We ran DFT-r2SCAN on Li3Sc(BO3)2 in P2_1/c (at T = 600 K) and found that its κ_L is 3.0 W m⁻¹ K⁻¹, its lattice thermal conductivity κ_pure of isotopically pure material is 3.0 W m⁻¹ K⁻¹, its κ_L at 100 nm grain size is 2.6 W m⁻¹ K⁻¹, its lattice thermal diffusivity (D_lat) is 0.80 mm²/s, its C_V is 3.70 MJ/(m³ K) and its heat-capacity-weighted anharmonic phonon linewidth as a percentage of frequency is 6.8.
When Nb3WS8 in C2/m is calculated with rVV10, the lowest optical-branch frequency at the BZ center (negative for an imaginary mode) is 51.37 cm-1.
When CaPbSe2 in R-3m is calculated with an optimally tuned hybrid with spin-orbit coupling, the calculated band-gap energy is 1.72 eV.
When TaSi2 in Cmcm (same cell size and shape as HfSi2) is calculated with DFT-PBEsol, the lowest optical-branch frequency at the BZ center (negative for an imaginary mode) is 40.17 cm-1.
When SrAlSn in P6_3/mmc is calculated with DFT-r2SCAN, the electronic density of states N(E_F) with SO coupling is 0.16 per eV per atom.
We ran r2SCAN+U on PbFe2PaO8 in I-4m2 and found that its electronic density of states N(E_F) with SO coupling is 0.31 per eV per atom.
We ran r2SCAN+rVV10 on Rb3Ac2ScS6 in C2/m and found that its electron effective mass m* is 0.72 m0.
When Sr2LaMoO6 in P21/c is calculated with r2SCAN+U, the molecular-field ordering temperature is 18 K, the Θ_CW is -16 K, the magnon bandwidth is 11 meV, the maximum spin-wave velocity is 6.6 km s⁻¹ and the spin-wave velocity along the slowest direction is 0.58 km s⁻¹.
When CsRb3Ni2O4 in Amm2 is calculated with DFT-r2SCAN, the lowest optical-branch frequency at the BZ center (negative for an imaginary mode) is 44.18 cm-1.
When Mg2HgZnSe4 in I-42m is calculated with r2SCAN+rVV10 shifted to the HSE06 gap, the real part of the refractive index at 589 nm with the electric field perpendicular to c is 2.73 and the refractive index at 589 nm for light polarized along c is 2.62.
When Rb4NaTl3Br8 in R-3m is calculated with DFT-HSE06, the calculated E_g (with SOC) is 4.04 eV.
We ran DFT-r2SCAN on the (100) surface of Mg2OSe in Pmmn (ending in Mg2OSe over Mg2OSe) and found that its outward displacement of the outermost O atoms relative to the slab centre is -0.12 Å and its outward displacement of the outermost Se atoms relative to the slab centre is 0.16 Å.
We ran DFT-r2SCAN on NiAsTe in P2_1/c and found that its nearest-neighbour Ni–As distance is 2.40 Å and its nearest-neighbour Ni–Te distance is 2.57 Å.
We ran DFT-r2SCAN on BaMgAsF in P4/nmm and found that its E_f is -2.32 eV atom⁻¹.
When Sc2Pd9In in P4/mmm is calculated with DFT-r2SCAN, the zz component of the Sc electric-field-gradient tensor in its principal axis system is 0.00 ×10²¹ V/m², the zz component of the In electric-field-gradient tensor in its principal axis system is 0.25 ×10²¹ V/m², the η_Q(In) is 0.00, the In quadrupolar coupling constant C_Q (absolute value) is 4.66 MHz and the highest In NQR frequency is 0.777 MHz.
When Cu2AuSi in Pnma is calculated with DFT-r2SCAN, the average Bader volume of Cu is 12.0 Å3, the average Bader volume of Au is 20.3 Å3 and the average Bader volume of Si is 12.0 Å3.
When C8H10CuNS in R3 is calculated with r2SCAN+rVV10, the Cu quadrupolar coupling constant C_Q (absolute value) is 52.1 MHz, the highest Cu NQR frequency is 26.7 MHz, the zz component of the S electric-field-gradient tensor in its principal axis system is 18.0 ×10²¹ V/m², the η_Q(S) is 0.30, the S quadrupolar coupling constant C_Q (absolute value) is 30.3 MHz and the highest S NQR frequency is 15.4 MHz.
We ran DFT (LDA) on MgZr3Ir2NiAl2 in Amm2 and found that its volume per atom is 16.5 A^3/atom.
We ran DFT-r2SCAN on the Pt2B (10-11) surface in P6_3/mmc (terminated by B over Pt) and found that its average surface stress (f_xx + f_yy)/2 (positive in tension) is 2.6 N/m.
We ran DFT-r2SCAN on Sc2FeC2 in Pnma and found that its magnetic moment per atom is 0.11 μB per atom.
When W2Fe3P in P6_3/mmc is calculated with DFT-r2SCAN, the E_f is -0.10 eV atom⁻¹.
We ran DFT-r2SCAN on CuGaI4 in I-4 and found that its mass per unit volume is 4.69 g/cm^3, its decomposition energy (negative if stable) is -28 meV per atom and its crystal binding energy relative to isolated atoms is 2.44 eV atom⁻¹.
When Y2In2Ge2N in I4/mmm is calculated with DFT-r2SCAN, the mass per unit volume is 6.264 g/cm^3, the avg. NN distance r_NN is 2.489 Å, the a is 4.516 Å, the cell length c is 14.73 Å and the mean distance between the indium site and the 2 closest atoms is 2.258 Å.
We ran r2SCAN + spin-orbit coupling on AlGeTe in R-3m (remark: The undoped crystal's own electrons and holes change the coefficient by 10 μV/K or more up to 10¹⁸ per cm³ at 900 K, and the second set's often at heavier doping and lower temperature too. Those values hang on the gap, and on giving electrons and holes the same relaxation time. r2SCAN usually makes a gap too narrow. HSE06 gives these bands a gap of 1.19 eV) and found that its Seebeck coefficient S_a of the undoped material at 600 K is -715 μV/K, its Seebeck coefficient S_a of the undoped material at 900 K is -498 μV/K, its thermoelectric power of the undoped crystal parallel to the c axis at 600 K is 580 μV/K and its thermoelectric power of the undoped crystal parallel to the c axis at 900 K is 350 μV/K.